Calculated properties

Al5Co4NbTi2 in #6
functional: SevenNet-0 (machine-learned potential)
cell volume (12 atoms): 165.0 Å³

SnMgAg2Y2 in #156
functional: LDA
unit-cell volume (Z = 1): 134.4 Å³
volume per atom: 22.40 Å³

L12 ScPd3 in Pm-3m
functional: r²SCAN
unit-cell volume: 62.76 Å³
number of atoms in the cell: 4

Ca2Br3Cl in #6
functional: PBEsol
unit-cell volume: 184.7 Å³
number of formula units Z: 1

PtNiTa in #40
functional: r²SCAN
volume of the conventional unit cell: 175.0 Å³
number of formula units Z: 4

Mo4AlZrN6 in #164
functional: PBEsol
unit cell volume: 118.6 Å³
number of formula units Z: 1

S in P3221
functional: rVV10
remark: doubtful: it relaxed to a cell whose proportions differ from the given one's by over 8%
cell volume V: 72.60 Å³
number of atoms in the cell: 3

AlCo6Rh in #187
functional: vdW-DF2
unit cell volume: 98.77 Å³
number of atoms in the cell: 8

ruthenium monoboride in #194
functional: HSEsol
cell volume V (4 atoms): 39.02 Å³

Zr2ScTe4 in #12
functional: r²SCAN+rVV10
unit cell volume: 384.9 Å³
number of formula units Z: 2

mercury dichloride in #62
functional: PBEsol
remark: it relaxed far from the starting structure
unit cell volume (Z = 4): 337.1 Å³

CuRhLu2Ge4 in #38
functional: MACE-MPA-0 (machine-learned potential)
volume of the conventional unit cell (Z = 2): 294.4 Å³

pilsenite (Bi4Te3)
functional: PBEsol
unit cell volume (hexagonal axes, 21 atoms): 708.3 Å³

Cu2Sc in #74
functional: HSE06
unit cell volume: 190.2 Å³
number of formula units Z: 4
volume per atom: 15.85 Å³

Ag2KSbS4 in #121
functional: r²SCAN
volume of the conventional unit cell (16 atoms): 406.4 Å³

SnFe2Mn in #123
functional: PBEsol
volume of the unit cell (4 atoms): 50.93 Å³